TaCoRe [P3m1] by DFT-PBE → unit-cell volume (3 atoms) 44.73 Å³
Mg$_2$Pt$_3$O$_8$ [R$\bar{3}$m, no. 166] by DFT-PBEsol → unit-cell volume (hexagonal axes) 456.8 Å³, number of formula units Z 3